Simulation summary

## orthorhombic K2Na(CO3)(HCO3)·2H2O (space group Pnma)
r²SCAN+rVV10 shifted to the HSE06 gap results
index of refraction along a at a wavelength of 589 nm: 1.53
nb(589 nm): 1.43
nc(589 nm): 1.55

## monoclinic Br4I3SV3 (space group Cm)
r²SCAN+U+rVV10 shifted to the HSE06 gap results
nb(589 nm): 2.26
n at 589 nm along the indicatrix axis 38° from the crystallographic c axis: 2.20
real part of the refractive index at 589 nm with the electric field 38° off the a axis: 2.46

## orthorhombic ErO3V
r²SCAN+U shifted to the HSE06 gap results
index of refraction along a at a wavelength of 589 nm: 2.22
nb(589 nm): 2.17
nc(589 nm): 2.14

## GaBF4 (space group I-42m)
r²SCAN shifted to the HSE06 gap results
refractive index perpendicular to the c axis at 589 nm: 1.54
nc(589 nm): 1.55

## rhombohedral N8Sr4Th3Zr (space group R-3m)
r²SCAN shifted to the HSE06 gap + SOC results
refractive index perpendicular to the c axis at 589 nm: 2.88
nc(589 nm): 2.85

## triclinic C13H9ClO2 (space group P-1)
r²SCAN+rVV10 shifted to the HSE06 gap results
n at 589 nm along the indicatrix axis 13° from the crystallographic c axis: 1.65
real part of the refractive index at 589 nm with the electric field 9° off the a axis: 1.89
principal refractive index at 589 nm (26° from b): 2.02